Computed values

Task: estimate the r²SCAN+U+rVV10 result for NH4CoPO4·H2O (Pnma).
Answer: ΔHf -1.34 eV atom⁻¹

Task: estimate the DFT-LDA result for β-RuP4 (P-1) (remark: doubtful: it includes the strain energy of another functional's geometry).
Answer: ΔHf -0.52 eV atom⁻¹